{"compound": "N4 Sr4 Ti1", "space_group": "P-1, no. 2", "method": "HSE06", "unit-cell volume (18 atoms) [Å³]": 328.7}